Simulation summary

* intermetallic ScCu₂Zn₂ (space group P2₁/m): r²SCAN unit cell volume (10 atoms) 153.0 Å³
* GePbSi₂C₃Sn (space group Cm): LDA volume of the unit cell 241.4 Å³, number of formula units Z 2
* CoAs2 (space group P21/c): GGA-PBEsol unit cell volume 180.4 Å³, number of atoms in the cell 12
* Ba2GeTe4 (space group Ama2): HSE volume of the unit cell (Z = 4) 1119 Å³
* intermetallic HfZr₂Pd (space group P4/mmm): r²SCAN+D3(BJ) conventional cell volume (4 atoms) 80.47 Å³
* zircon-type scandium(III) phosphate: optB86b-vdW unit-cell volume (24 atoms) 253.2 Å³
* Sn2TiSe6 (space group C2/m): rVV10 cell volume V 462.8 Å³, number of formula units Z 2
* NbPt₂Se₆ (niobium platinum selenide) (space group C2/m): rev-vdW-DF2 cell volume 400.7 Å³, number of atoms in the cell 18, volume per atom 22.26 Å³
* HfTaN₂ (hafnium tantalum nitride) (space group Pbcm): r²SCAN unit-cell volume (Z = 4) 177.1 Å³, volume per atom 11.07 Å³
* Ga₄Al₂N₄SbP (space group Cm): r²SCAN+SOC unit cell volume (Z = 2) 351.2 Å³
* Au₂AlPbO₄ (gold aluminum lead oxide) (space group P-6m2): GGA-PBE unit cell volume (16 atoms) 227.1 Å³
* Co5Ni (space group P-3m1): r²SCAN unit cell volume (6 atoms) 65.40 Å³
* Mg2LaAs2 (space group P-3m1): BLYP unit cell volume (Z = 1) 128.2 Å³, volume per atom 25.64 Å³
* Sr7ZnAl16Si16O64 (space group P1): LDA unit cell volume (104 atoms) 1369 Å³
* δ-tripotassium hexafluoroaluminate: GGA-PBEsol volume of the conventional unit cell (40 atoms) 628.0 Å³
* AlGa₃P₄ (aluminum gallium phosphide) (space group P3m1): GGA-PBEsol unit-cell volume 161.3 Å³, number of formula units Z 1